Task: estimate the r2SCAN meta-GGA result for CoIr3 in Pmm2.
Answer: real part of the dielectric function at 633 nm -12 and absorptive part ε2 of the complex permittivity for 633 nm light 44